DFT results

compound; symmetry; method; result
Mg₂Pd₄ScY; R-3m; DFT (r2SCAN); "interband contribution to ε2 at 0.5 eV 91; interband contribution to ε2 at 0.75 eV 23; interband contribution to ε2 at 1 eV 8.6; interband contribution to ε2 at 1.25 eV 4.4; interband contribution to ε2 at 1.5 eV 2.9; interband contribution to ε2 at 2 eV 6.4"
Sr2AgAu4Si3; P-4m2; DFT (r2SCAN); "interband contribution to ε2 at 0.5 eV 60; interband contribution to ε2 at 0.75 eV 28; interband contribution to ε2 at 1 eV 17; interband contribution to ε2 at 1.25 eV 15; interband contribution to ε2 at 1.5 eV 15; interband contribution to ε2 at 2 eV 15"
Mg5Rh2; R-3m; DFT (r2SCAN); "interband contribution to ε2 at 3 eV 12; interband contribution to ε2 at 5 eV 4.0"
FeZn₃; P6₃/mmc; DFT (r2SCAN); "interband contribution to ε2 at 3 eV 18; interband contribution to ε2 at 5 eV 10"
TiTe (titanium monotelluride); I4₁md; DFT (r2SCAN); "interband contribution to ε2 at 0.5 eV 42; interband contribution to ε2 at 0.75 eV 47; interband contribution to ε2 at 1 eV 29; interband contribution to ε2 at 1.25 eV 22; interband contribution to ε2 at 1.5 eV 18; interband contribution to ε2 at 2 eV 12"
N₄ZnZr₈; I4/m; DFT (r2SCAN); "interband contribution to ε2 at 0.5 eV 46; interband contribution to ε2 at 0.75 eV 39; interband contribution to ε2 at 1 eV 36; interband contribution to ε2 at 1.25 eV 31; interband contribution to ε2 at 1.5 eV 23; interband contribution to ε2 at 2 eV 18"
In₇Ni₄Y₃; C2/m; DFT (r2SCAN); "interband contribution to ε2 at 3 eV 13; interband contribution to ε2 at 5 eV 8.8"
ordered Sr₁.₅Ca₀.₅Au₃Sn₂; R-3m; DFT (r2SCAN); "interband contribution to ε2 at 3 eV 7.7; interband contribution to ε2 at 5 eV 6.5"
Ba2GeSbAs; P21/m; r2SCAN+rVV10; "interband contribution to ε2 at 3 eV 9.4; interband contribution to ε2 at 5 eV 7.8"